[r2SCAN+U] triclinic Mn3Fe2SnP6O24 (P1): volume per atom = 12.2 Å^3/atom